Values from experiment

| composition | unit cell volume [Å³], experimental |
|---|---|
| CaB6 (D2_1 (CaB6 type), Pm-3m, 7 atoms per cell) | 70.96 |